r2SCAN predicts that rhombohedral Cu8Mg3Ge (#160) has an energy above the convex hull of 63 meV/atom, a cohesive energy per atom of 3.42 eV/atom, a D(E_F) of 0.36 per eV per atom, a band value of the electronic specific heat coefficient of 10.2 mJ/(mol K²) and a density ρ of 6.57 g/cm3.